Simulation summary

| Formula | Space group | System | Theory | Remark | Result |
|---|---|---|---|---|---|
| β-Ga2O3 | C2/m | Sn on Ga's site next to Sn on Ga's site | PBE0 | - | E_b for (Sn_Ga-Sn_Ga)[2+] formed from Sn_Ga[1+] + Sn_Ga[1+] (positive if bound) -0.49 eV |
| MoNi3 intermetallic | #194 | - | DFT (LDA) | - | heat of formation -0.09 eV/atom |
| Hf2MoO7 (hafnium molybdenum oxide) | #14 | - | r2SCAN+rVV10 | - | net magnetization 0.00 μB per atom |
| IrZnIn2 intermetallic | #194 | neutral Ne interstitial (Ne_i), supercell of 32 atoms | DFT (r2SCAN) | - | maximum change in position of a host atom 0.288 Å |
| δ-ZnCl2(010)/tetragonal InGaSb2(001) [zincblende (100)] | - | - | r2SCAN+rVV10 | - | work per unit area to separate the interface into two free surfaces 0.801 J/m2; minimum atom–atom distance between film and substrate 2.50 Å; dipole-induced potential shift at the interface 1.38 eV |
| RbGeSbO5 | Pna21 | - | hybrid DFT (HSE06) | - | calculated direct gap E_g^dir 4.31 eV; calculated band gap with SOC 4.31 eV; calculated smallest direct gap including spin–orbit coupling (SOC) 4.31 eV |
| monoclinic hafnia | #14 | F–Si defect pair (F_i–Si_Hf) | PBE0 | some electrons of Si_Hf–F_i(-3) may be the host's own; Si_Hf–F_i can rearrange into a lower defect; some electrons of Si_Hf(-2) may be the host's own; F_i can rearrange into a lower defect | E_b for (Si_Hf-F_i)[3-] formed from Si_Hf[2-] + F_i[1-] (positive if bound) 0.07 eV |
| 2H-aluminum nitride | - | Si–Be defect pair (Si_Al–Be_Al) | PBE0 | - | E_b for (Be_Al-Si_Al)[1+] formed from Be_Al[0] + Si_Al[1+] (positive if bound) 0.08 eV; E_b for (Be_Al-Si_Al)[0] formed from Be_Al[1-] + Si_Al[1+] (positive if bound) 0.63 eV |
| Pb2PdBr6 (lead palladium bromide) | #14 | - | r2SCAN + SOC | The undoped crystal's own electrons and holes change the coefficient by 10 μV/K or more up to 10¹⁸ per cm³ at 900 K, and the second set's often at heavier doping and lower temperature too. Those values hang on the gap, and on giving electrons and holes the same relaxation time. r2SCAN usually makes a gap too narrow. HSE06 gives these bands a gap of 2.34 eV | S (undoped, highest-σ direction, 900 K) 85 uV/K; intrinsic Seebeck coefficient along the second most conductive axis at 600 K -197 uV/K; intrinsic Seebeck coefficient along the second most conductive axis at 900 K -31 uV/K; Seebeck coefficient S of the undoped material at 600 K along the principal axis of lowest conductivity -774 uV/K; Seebeck coefficient S of the undoped material at 900 K along the principal axis of lowest conductivity -506 uV/K |
| GaNb3O9 (gallium niobium oxide) | #26 | - | hybrid DFT (HSE06) | - | calculated VBM–CBM gap 4.05 eV |
| CsK2PuO5 (cesium potassium plutonium oxide) | #71 | - | DFT (r2SCAN) | - | electron effective mass along [100] 2.1 m_e; m_e* along b 14 m_e |
| KLiPt3Zn2Al3 | #129 | - | r2SCAN+rVV10 | - | bulk modulus K 44 GPa |